When O6 Sr2 Ta1 Zr1 in Fm-3m is calculated with SevenNet-l3i5 (machine-learned potential), the unit cell volume is 564.6 Å³ and the number of atoms in the cell is 40. We ran LDA on body-centered cubic vanadium metal and found that its unit cell volume (2 atoms) is 25.09 Å³ and its volume per atom is 12.54 Å³. When Fe2 Ta1 Zr1 in P4/mmm is calculated with EAM (force field), the unit cell volume (Z = 1) is 58.78 Å³. When Na2SICl3Br2 in Fmm2 is calculated with PBEsol, the unit cell volume is 1032 Å³ and the number of formula units Z is 4. When TlAgO2 in R-3m is calculated with r2SCAN, the unit cell volume (hexagonal axes, Z = 3) is 195.2 Å³. When MoIr in P4/mmm is calculated with r2SCAN, the unit cell volume (2 atoms) is 29.51 Å³. When zinc-blende CdS in F-43m is calculated with PET-MAD-S 1.6 (machine-learned potential), the unit cell volume is 202.8 Å³, the number of formula units Z is 4 and the volume per atom is 25.35 Å³. We ran PET-MAD-S 1.6 (machine-learned potential) on Ba2CdSe2F2 in P-4m2 and found that its unit cell volume (7 atoms) is 175.7 Å³. When MAX-phase Mo2GaC is calculated with r2SCAN, the unit cell volume (Z = 2) is 106.2 Å³ and the volume per atom is 13.28 Å³. We ran SevenNet-0 (machine-learned potential) on Ni1 Pd1 Si2 in Pmn21 (remark: doubtful: it relaxed to a cell whose proportions differ from the given one's by over 8%) and found that its unit cell volume (8 atoms) is 108.3 Å³. When Mo2 Ta1 W1 in C2/m is calculated with SevenNet-0 (machine-learned potential), the unit cell volume (Z = 2) is 132.4 Å³. We ran HSEsol on Eu1 Hg7 S8 Se8 Zn8 in R3m and found that its unit cell volume (hexagonal axes) is 2314 Å³ and its number of formula units Z is 3.